Computed values

crystal	symmetry	system	functional	remark	Drude plasma energy ħω_p averaged over directions [eV]	Drude plasma frequency for light polarized in the basal plane [eV]	unscreened plasma frequency along c [eV]
Y2IrNi3	R-3m	on the lattice of Sc2IrNi3	GGA-PBEsol	doubtful	4.005	4.009	3.997